First-principles data

DFT-PBEsol predicts that D022 TiAl3 [I4/mmm] (at 1.5 GPa) (remark: without LO-TO splitting) has a highest zone-center phonon of 357 cm⁻¹.

DFT (LDA) gives tetragonal In4P3Sb [I-42m] a bulk modulus of 64 GPa.